crystal; space group; functional; result
VHfO4; C2/m; r2SCAN+U; "one-dimensional rms displacement of Hf atoms at 298 K 0.063 Å; one-dimensional rms displacement of V atoms at 298 K 0.066 Å; one-dimensional rms displacement of O atoms at 298 K 0.089 Å"
V2SiO4; Fd-3m; r2SCAN+U; "one-dimensional rms displacement of V atoms at 298 K 0.058 Å; one-dimensional rms displacement of Si atoms at 298 K 0.053 Å; one-dimensional rms displacement of O atoms at 298 K 0.066 Å"